rhombohedral Li3AgBi4Se8 (R-3m) / r2SCAN meta-GGA / electronic part of the relative permittivity at the r²SCAN level: 12.42